DFT results

According to r2SCAN meta-GGA, the yttrium scandium zirconium phosphide Y2Sc2ZrP3 [P2_1/c, No. 14] (remark: the magnetic order is undecided) has a net magnetization of 0.05 μ_B/atom.

According to r2SCAN meta-GGA, intermetallic Ba4Zn3Al [Pmm2, No. 25] (+0.75% shear strain between [100] and [001]) has an electronic density of states near the Fermi level (within about 0.2 eV) of 0.706 states/eV per atom, a strain energy E_s of -0.011 meV atom⁻¹ and a shear stress τ of 0.047 GPa.

At the r²SCAN with HSE06 band edges level, W on ZnTe(110) (remark: this method failed a lab check: a barrier's change between two contacts on one III–V crystal; this method failed a lab check: a barrier's change between two nitrides or other such compounds on Si or Ge) shows an electron Schottky barrier of 0.986 eV and a hole Schottky barrier of 0.973 eV.

According to HSE06 hybrid DFT, the rubidium scandium plutonium chloride RbScPuCl6 [P-31c, No. 163] has a theoretical electronic band gap of 1.07 eV.

According to r2SCAN meta-GGA, intermetallic Ba3Au4Ga4 [Immm, No. 71] has an Au–Ga nearest-neighbor distance of 2.61 angstrom, a Ba–Au nearest-neighbor distance of 3.44 angstrom and a Ba–Ga nearest-neighbor distance of 3.52 angstrom.

At the r2SCAN meta-GGA level, Na4Sc3NpSe8 [R-3m] shows a m*_DOS (electrons) of 1.4 m₀, a CB effective density of states at room temperature of 4.3e+19 cm^-3, an energy offset of the next same-spin conduction band of 0.00 eV, a hole effective mass m_h* of 1.6 m₀, a hole DOS effective mass of 5.0 m₀ and a 300 K effective density of valence-band states N_V of 2.8e+20 cm^-3.

At the HSE06 hybrid DFT level, the rubidium lithium lutetium oxide RbLiLu2O4 [Cmcm, No. 63] shows a theoretical electronic band gap of 5.28 eV.

At the r2SCAN meta-GGA level, KRbRuSe2Cl4 [I-4m2] shows a formation energy per atom of -1.05 eV per atom.

At the r2SCAN meta-GGA level, the zirconium ruthenium germanide ZrRuGe [Ima2, No. 46] shows a Zr 4d partial density of states at the Fermi level per eV per Zr atom of 0.32, a Ru 4d partial density of states at the Fermi level per eV per Ru atom of 0.52, a Ge 4s partial density of states at the Fermi level per eV per Ge atom of 0.010 and a Ge 4p partial density of states at the Fermi level per eV per Ge atom of 0.12.

According to r2SCAN meta-GGA, Ba2Ge2Bi [C2/m, No. 12] has a net magnetization of 0.00 μ_B/atom.

At the r²SCAN+rVV10 level, Y10C3Bi4 [I4/mmm, No. 139] shows a V/N of 24.6 A^3/atom.

According to HSE06 + spin-orbit coupling, CB electrons in AgGeSbO5 [C2/c, No. 15] has an absolute Seebeck coefficient S(T = 300 K) at doping level N = 1e+18 cm⁻³ of -346 uV/K, an absolute Seebeck coefficient S(T = 300 K) at doping level N = 1e+19 cm⁻³ of -162 uV/K and an absolute Seebeck coefficient S(T = 300 K) at doping level N = 1e+20 cm⁻³ of -45 uV/K.

At the r2SCAN meta-GGA level, Y4SrSi3O13 [P2_1/m, No. 11] shows a mass density of 4.56 g/cc, an energy relative to the most stable decomposition products of 7 meV atom⁻¹ and a cohesive energy (E_coh) of 6.86 eV per atom.

According to DFT (PBEsol), HfBa2OS3 [Immm, No. 71] (remark: without LO-TO splitting) has a highest Γ-point phonon frequency of 396 1/cm.

According to r2SCAN meta-GGA, intermetallic BaMg2Zn6 [Immm, No. 71] has a d_NN(Zn–Zn) of 2.47 angstrom, a Mg–Zn nearest-neighbor distance of 2.80 angstrom and a Ba–Zn nearest-neighbor distance of 3.38 angstrom.

According to r2SCAN meta-GGA, Na4DyPu3S8 [R-3m] (remark: 4f levels left out) has a distance to the convex hull of 0.0 meV atom⁻¹, a mass density of 5.49 g/cc and a total magnetic moment without the 4f contribution of 15.00 μB per formula unit.

At the r²SCAN+U level, Li2MnFeB2O6 [Cc, No. 9] shows an electron effective mass at 11° from the c axis of 0.63 m₀, an effective mass of electrons along the crystallographic b axis of 0.85 m₀ and an electron effective mass m* along a direction tilted 11° from the reciprocal axis a* of 1.0 m₀.

According to r2SCAN meta-GGA, the silver indium tin sulfide AgInSnS4 [Imma, No. 74] has a hole effective mass in the Fröhlich model of 0.98 m₀ and a Fröhlich effective mass for electrons of 0.17 m₀.

At the optPBE-vdW level, the nickel aluminum chloride NiAlCl6 [C2/m, No. 12] (+4.5% biaxial strain in the (100) plane, other dimensions held) shows an electronic density of states near the Fermi level (within about 0.4 eV) of 0.335 states/eV per atom, a degree of spin polarisation around E_F of 79.45 % and a highest spin magnetic moment among all atomic sites of 0.685 μB.

At the r²SCAN+rVV10 level, Mo3TiS5Se3 [P3m1, No. 156] shows a min. optical phonon freq. at Γ (imag. as negative) of 20.97 1/cm.

At the r²SCAN+rVV10 level, amorphous Ge28Se36Te36 (remark: a learned potential made the glass) shows a ρ of 4.810 g/cc, an E of 17.210 GPa, an average coordination number of 2.580, an average bond length of 2.516 angstrom and an energy of formation of -0.075 eV per atom.

According to r²SCAN+U+rVV10 shifted to the HSE06 gap, the iron chloride Fe3Cl8 [C2/m, No. 12] has a theoretical absorption threshold measured from the band-gap energy of 0.02 eV, a direct absorption onset at α = 10 μm⁻¹ of 2.65 eV, a direct absorption coefficient at 589 nm of 0.00 per μm and an ideal solar cell efficiency for a 0.5 μm thick absorber with direct absorption only of 8.0 %.

At the r2SCAN meta-GGA level, C36 Laves phase Zn2Hf shows a Hf 5d partial density of states at the Fermi level per eV per Hf atom of 0.79 and a Zn 3d partial density of states at the Fermi level per eV per Zn atom of 0.014.

At the r²SCAN+rVV10 level, MgSb2Te4 [R-3m, No. 166] shows a mass density of 5.92 g/cc, an energy relative to the most stable decomposition products of 14 meV atom⁻¹ and a cohesive energy (E_coh) of 2.86 eV per atom.